## Na2TcI8 (C2/m)
r²SCAN+rVV10 results
mdh*: 1.3 m0
300 K effective density of valence-band states NV: 3.7e+19 per cm³
separation of the two highest valence bands in the VBM spin channel: 0.37 eV

## BaGa2ZrCl8 (P2/m)
r²SCAN+rVV10 results
mdh*: 1.4 m0
300 K effective density of valence-band states NV: 4.3e+19 per cm³
splitting of the top two valence bands: 0.49 eV

## YPoI (Pmmn)
r²SCAN+rVV10 results
mdh*: 1.2 m0
300 K effective density of valence-band states NV: 3.1e+19 per cm³
splitting of the top two valence bands: 0.28 eV